Task: estimate the SevenNet-0 (machine-learned potential) result for Ti₂Ru₄IrAl₃ [P4mm, #99].
Answer: volume of the unit cell (10 atoms) 140.7 Å³

Task: estimate the DFT-PBEsol result for BaRhCoAs₂ [I4̄m2, #119].
Answer: volume of the unit cell (Z = 2) 197.2 Å³